First-principles data

r²SCAN+rVV10 with HSE06 band edges run on KErTe2 (0001)/TiS2 (0001) heterostructure (remark: 4f levels left out) finished: valence band discontinuity ΔE_v (positive if higher in KErTe2) = 0.565 eV, conduction band discontinuity ΔE_c (positive if higher in KErTe2) = 1.60 eV
DFT-HSE06 run on Na3SeH (Pm-3m, cubic) finished: V/N = 18.4 A^3/atom